Simulation summary

Crystal; Space group; Case; Functional; Peak specific magnetic entropy change (ΔB = 5 T) [J/(kg K)]; Peak magnitude of ΔS_M per unit volume for μ₀ΔH = 5 T [mJ/(cm³ K)]
vanadium(III) oxyfluoride; P2₁2₁2₁; couplings: orders-hse06, transition: Curie, tesla: 5; classical Monte Carlo in a field (on HSE06's couplings and r²SCAN+U's moments); 10.0; 47